We ran DFT-r2SCAN on magnesium platinum copper boride (Mg2Pt5CuB2) in P4/mbm, No. 127 and found that its imaginary dielectric function ε<sub>2</sub> (interband only) at 0.5 eV is 76, its imaginary dielectric function ε<sub>2</sub> (interband only) at 0.75 eV is 51, its imaginary dielectric function ε<sub>2</sub> (interband only) at 1 eV is 43, its imaginary dielectric function ε<sub>2</sub> (interband only) at 1.25 eV is 34, its imaginary dielectric function ε<sub>2</sub> (interband only) at 1.5 eV is 23 and its imaginary dielectric function ε<sub>2</sub> (interband only) at 2 eV is 20.
When PaHfN2 in P4/mmm is calculated with DFT-r2SCAN, the G-modulus is 132 GPa and the Young's modulus E is 338 GPa.
We ran DFT-r2SCAN on Co4NiRh in P-1 and found that its total magnetic moment per atom is 1.51 μB/atom.
When ThCr2Si2-type SrPd2Sb2 in I4/mmm is calculated with DFT-r2SCAN, the free-carrier plasma energy without interband screening is 5.15 eV, the lowest of the three principal unscreened plasma energies is 4.60 eV, the first (lowest) plasmon energy is 11.81 eV, the plasmonic figure of merit −ε′/ε″ at 633 nm is 0.05, the solar absorptivity of the opaque material is 48 % and the visible light transmittance of a 10 nm film is 41 %.
We ran r²SCAN with HSE06 band edges on C on the O site (C<sub>O</sub>) in monoclinic bismuth oxide (4e (0.28, 0.2, 0.21), under optimal growth conditions for forming this defect) (remark: further charges may be stable) and found that its midgap formation energy is 4.97 eV.
We ran r²SCAN+rVV10 on the (0001) surface of CsCu<sub>3</sub>S<sub>2</sub> in P-3m1, trigonal (top layer a half-occupied layer of Cs, then S) and found that its mean tensile surface stress (τ<sub>11</sub> + τ<sub>22</sub>)/2 is 0.0 N/m.
When BiNiTaO<sub>6</sub> in P4<sub>2</sub>nm, tetragonal is calculated with r²SCAN+U, the Ta 5d electron count per atom (filled states) is 2.3, the occupied Ta 5d band centre relative to the VBM is -3.81 eV, the O 2p electron count per atom (filled states) is 5.0 and the occupied O 2p band centre relative to the VBM is -2.52 eV.
When Ti<sub>3</sub>Cu<sub>2</sub>Ga<sub>4</sub> in C2/m, monoclinic is calculated with DFT-r2SCAN, the spectral reflectance R(λ) at 450 nm is 40 %, the spectral reflectance R(λ) at 550 nm is 42 %, the spectral reflectance R(λ) at 633 nm is 48 % and the spectral reflectance R(λ) at 650 nm is 49 %.